Crystal  Symmetry  System  Theory  Result
InGeTe<sub>3</sub>  R-3  Te-site Se (SeTe), optimal growth conditions for forming the defect  r2SCAN+rVV10 with HSE06 band edges  formation energy with the Fermi level at midgap 0.06 eV
silver scandium selenide (AgScSe<sub>2</sub>)  P-3m1  Sc-site Ni (NiSc)  r2SCAN with HSE06 band edges  transition level (1-/3-) above E<sub>v</sub> 1.43 eV; transition level (1-/3-) below E<sub>c</sub> 0.08 eV
scandium aluminum oxide (Sc<sub>3</sub>Al<sub>5</sub>O<sub>12</sub>)  Ia-3d  -  HSE06+D3  computed band gap 5.9 eV
CdPb<sub>6</sub>TeO<sub>10</sub>  C222<sub>1</sub>  (011) facet, terminated by O (out of CdO), with 2 Pb (out of Pb<sub>2</sub>O<sub>2</sub>), 2 O (out of Pb<sub>2</sub>O<sub>2</sub>), PbO, Cd (out of CdO) and O beneath  r2SCAN meta-GGA  surface formation energy 0.5 J m-2